Simulation summary

At the r2SCAN level, rhombohedral Ga3AlO6 in R-3, No. 148 (for T = 300 K) shows a frequency at 50% cumulative lattice thermal conductivity of 94 cm⁻¹ and a frequency at 90% cumulative lattice thermal conductivity of 182 cm⁻¹.